Calculated properties

| Formula | Space group | Theory | Largest electro-optic tensor element rij [pm/V] | Largest EO figure of merit n³r [pm/V] | Largest electro-optic n³r normalised to the permittivity along the field [pm/V] |
|---|---|---|---|---|---|
| orthorhombic Sn2IF3 | C2221 | DFT (r2SCAN) | 2.96 | 26.4 | 0.65 |
| wurtz-stannite GaCd2AgS4 | - | DFT (r2SCAN) | 3.17 | 44.2 | 4.79 |